Computed values

compound, symmetry, method, cell volume (12 atoms) [Å³], volume per atom [Å³]
orthorhombic LiAuSe, Cmcm, r²SCAN+rVV10, 260.8, 21.73